Calculated properties

| formula | space group | functional | remark | result |
|---|---|---|---|---|
| RuSi (ruthenium silicide) | Fm3̄m, #225 | MACE-MPA-0 (machine-learned potential) | - | unit-cell volume (8 atoms) 117.0 Å³ |
| TaNbV4 | F-43m | r2SCAN meta-GGA | - | unit-cell volume 359.8 Å³; number of atoms in the cell 24 |
| ZrWC₂ (zirconium tungsten carbide) | Pnma, #62 | r2SCAN meta-GGA | - | unit-cell volume (16 atoms) 188.5 Å³; volume per atom 11.78 Å³ |
| Ta₃Nb₄N₇ (tantalum niobium nitride) | I4mm, #107 | DFT (PBE) | - | unit-cell volume 303.0 Å³; number of atoms in the cell 28 |
| Cd2CrMoO8 | I-4m2 | MACE-MPA-0 (machine-learned potential) | - | unit-cell volume 345.5 Å³; number of formula units Z 2 |
| Rb₂S₂SeSi | P1̄, #2 | r2SCAN+rVV10 | - | unit-cell volume (12 atoms) 366.2 Å³ |
| MnNa₂O₄Si | Pc, #7 | r2SCAN+U | - | unit-cell volume (Z = 2) 209.3 Å³ |
| VZrTi₂N₄ (vanadium zirconium titanium nitride) | P4/mmm, #123 | r2SCAN meta-GGA | - | unit-cell volume (8 atoms) 80.71 Å³ |
| Ag2ZnGeS4 | Pc | PBEsol+D3(BJ) | - | unit-cell volume 325.9 Å³; number of formula units Z 2 |
| LaLuAl2O6 | I-42m | PET-OMat-S (machine-learned potential) | - | unit-cell volume (20 atoms) 211.8 Å³; volume per atom 10.59 Å³ |
| alpha-AgS₂Sb | C2/c, #15 | r2SCAN+rVV10 | - | unit-cell volume 743.4 Å³; number of atoms in the cell 32 |
| Nb6AlSiC4 | P-6m2 | PET-MAD-S 1.6 (machine-learned potential) | - | unit-cell volume 159.6 Å³; number of atoms in the cell 12 |
| Li2BeSiS4 | I-4 | HSE06 hybrid DFT | - | unit-cell volume 283.5 Å³; number of atoms in the cell 16 |
| Cd2Sn2As2BiSb | C2 | PBE0 | - | unit-cell volume 512.7 Å³; number of formula units Z 2; volume per atom 32.04 Å³ |
| CH₃F₂NOS | P1̄, #2 | MACE-MPA-0+D3(BJ) (machine-learned potential) | doubtful: it relaxed to a cell whose proportions differ from the given one's by over 8% | unit-cell volume 221.9 Å³; number of formula units Z 2 |
| Y2NiSi2 | C2/m | r2SCAN meta-GGA | - | unit-cell volume 378.2 Å³; number of formula units Z 4 |
| CsInSe₂ (cesium indium selenide) | I4̄m2, #119 | DFT (PBEsol) | - | unit-cell volume 255.3 Å³; number of atoms in the cell 8 |
| CO₈Rb₃Ta | Cm, #8 | r2SCAN meta-GGA | - | unit-cell volume 452.8 Å³; number of atoms in the cell 26; volume per atom 17.41 Å³ |
| CsCl-type AgY | - | HSE06 hybrid DFT | - | unit-cell volume (2 atoms) 48.44 Å³ |
| Ce₂CuRh₅B₂ (cerium copper rhodium boride) | I4/mmm, #139 | DFT (PBEsol) | - | unit-cell volume 291.4 Å³; number of formula units Z 2; volume per atom 14.57 Å³ |
| cubic Laves phase Al₂La | Fd3̄m, #227 | B3LYP | - | unit-cell volume 558.2 Å³; number of atoms in the cell 24 |
| Pt₂InF₈ (platinum indium fluoride) | C2/m, #12 | r2SCAN+rVV10 | doubtful: two programs disagree under rVV10 | unit-cell volume 306.4 Å³; number of formula units Z 2 |
| ordered Sn₀.₂Ge₀.₈Se | C2/m, #12 | SevenNet-l3i5 (machine-learned potential) | - | unit-cell volume 478.9 Å³; number of atoms in the cell 20 |
| LaYAl₂O₆ (lanthanum yttrium aluminum oxide) | Fm3̄m, #225 | DFT (PBEsol) | - | unit-cell volume (40 atoms) 414.0 Å³ |
| AlP (aluminum phosphide) | P6₃/mmc, #194 | DFT (PBEsol) | - | unit-cell volume 77.66 Å³; number of atoms in the cell 4; volume per atom 19.42 Å³ |
| NiAuGe₂ (nickel gold germanide) | P3̄m1, #164 | r2SCAN meta-GGA | - | unit-cell volume 64.80 Å³; number of atoms in the cell 4 |
| Tm-Tl compound TmTl₃ | Pm3̄m, #221 | r2SCAN meta-GGA | - | unit-cell volume 103.7 Å³; number of atoms in the cell 4 |
| PtS₂Se₂V | P3̄m1, #164 | r2SCAN+rVV10 | - | unit-cell volume 117.3 Å³; number of atoms in the cell 6 |
| Ni3Cu4 | I4/mmm | DFT (PBEsol) | - | unit-cell volume (14 atoms) 152.3 Å³ |
| GeTi | Pm3̄m, #221 | BLYP | - | unit-cell volume 34.44 Å³; number of formula units Z 1 |
| SnCoGe | F-43m | r2SCAN meta-GGA | - | unit-cell volume (Z = 4) 204.4 Å³ |
| Br₆CdRbSb | P312, #149 | PET-OMat-S+D3(BJ) (machine-learned potential) | - | unit-cell volume 330.9 Å³; number of formula units Z 1 |